{"formula": "CuW3", "sg": "Pm-3n, No. 223", "xc": "DFT-r2SCAN", "cell volume [Å³]": 119.3, "number of formula units Z": 2}